First-principles data

Q: What does r2SCAN shifted to the HSE06 gap give for Ac2Cu2O5 (space group C2/m)?
A: The refractive index at long wavelengths is 2.32, the electronic permittivity is 5.38, the refractive index at 589 nm is 2.57, the birefringence at long wavelengths is 0.860, the birefringence at 589 nm is 1.314 and the onset of direct absorption at 1 per μm is 3.10 eV.

Q: What does r2SCAN+rVV10 give for C (space group R3̄m, rhombohedral)?
A: The interband ε2 (0.5 eV) is 16, the interband ε2 (0.75 eV) is 12, the interband ε2 (1 eV) is 8.4, the interband ε2 (1.25 eV) is 7.5, the interband ε2 (1.5 eV) is 6.6 and the interband ε2 (2 eV) is 5.5.

Q: What does LDA give for an atomically thin sheet of Mn₂SSe₂ (space group R3̄m, rhombohedral) (1 ML)?
A: The cleavage energy is 0.37 J/m2.

Q: What does r²SCAN give for Sr₂NiCuAl₄ (space group Amm2, orthorhombic)?
A: The calculated band gap is 0.00 eV.